| compound | space group | case | functional | remark | result |
|---|---|---|---|---|---|
| RbGe3As3 | Pnma, orthorhombic | - | r²SCAN | - | atomic volume 28 Å³/atom |
| BiNiO3 | P-1 | - | r²SCAN+U and PBEsol+U | - | electronic contribution to the dielectric constant 8.72; ionic dielectric constant 17.2; refractive index n 2.95; linear birefringence 0.241; R (below E_g) 0.244; electronic contribution to the polarizability 10.2 Å³ per formula unit |
| Ba3ZnRuIrO9 | P-3m1, trigonal | - | r²SCAN | - | bulk modulus B 119 GPa |
| potassium sodium hexafluorosilicate (KNaSiF6) | Pnma, orthorhombic | - | r²SCAN | - | K-site V_zz -1.32 ×10²¹ V/m²; quadrupole asymmetry parameter for potassium 0.54; K NQCC (absolute value) 1.92 MHz; highest K NQR frequency 1.01 MHz; Na-site V_zz -0.67 ×10²¹ V/m²; quadrupole asymmetry parameter for sodium 0.59 |
| Sc2GaP | Cmcm, orthorhombic | - | rev-vdW-DF2 | - | electronic DOS in a window of about ±0.2 eV centered on the Fermi energy 0.539 states/eV per atom |
| Zn3In2Se6 | R3, rhombohedral | Hg substitutional on In (HgIn) (site 2 of 2), 1 in 6 | SevenNet-0 (machine-learned potential) | - | ΔE_sub 1.2 eV |
| Pd2B | Pnnm | - | r²SCAN | - | mean atoms-in-molecules (AIM) basin volume for Pd 15.8 Å3; mean atoms-in-molecules (AIM) basin volume for B 6.5 Å3 |
| Sc2Co2Ga | Immm, orthorhombic | - | r²SCAN | - | electronic density of states at the Fermi level N(E_F) 0.57 per eV per atom |
| HfTiW4 | F-43m, cubic | - | r²SCAN | - | free-carrier plasma frequency 4.70 eV; RMS Fermi velocity 6.55 ×10⁵ m/s; figure of merit ρ_0λ 15.9 ×10⁻¹⁶ Ω m² |
| SrCaS2 | P4/nmm, tetragonal | - | r²SCAN+rVV10 shifted to the HSE06 gap | - | static refractive index n(0) 2.11; electronic contribution to the dielectric constant 4.44; refractive index n (λ = 589 nm) 2.19; birefringence Δn at long wavelengths 0.004; optical anisotropy Δn (589 nm) 0.005; Abbe no. 19 |
| crystalline V3Ag/amorphous Al2O3 interface, with 7 interfacial O atoms per nm² | - | - | r²SCAN with HSE06 band edges | a learned potential made the glass; doubtful | Schottky barrier height for holes 4.132 eV |
| Y2NbIr4Si3 | P-4m2, tetragonal | - | r²SCAN | metallic, and in good metals electrons carry most of the heat | ratio of bulk to shear moduli (K/G) 2.97; longitudinal wave speed c_L 5.07 km s⁻¹; v_t 2.44 km s⁻¹; average acoustic velocity 2.75 km s⁻¹; Debye temperature 316 K; minimal lattice thermal conductivity (k_min) 0.83 W m-1 K-1 |
| Ba2YMoO6 | C2/m, monoclinic | - | r²SCAN+U shifted to the HSE06 gap | - | refractive index n_b at 589 nm 2.25; refractive index (589 nm, 23° from c) 2.26; RI at 589 nm (vibration direction 21° from a) 2.30 |
| Pd14SnSb | P4/mmm | - | r²SCAN | - | interband part of Im ε(ω) at a photon energy of 3 eV 11; interband part of Im ε(ω) at a photon energy of 5 eV 5.4 |
| IrCoGe2 | Fm-3m, cubic | (110) face, 8.5 Å film | HSE | - | workfunction 4.7 eV |
| TaW2B6 | R-3m | -1.5% uniaxial strain along [11-20] | HISS | - | electronic DOS in a window of about ±0.2 eV centered on the Fermi energy 0.230 states/eV per atom; energy difference ΔE with respect to the unstrained lattice 3.459 meV per atom; σ (uniaxial, tension positive) -8.818 GPa |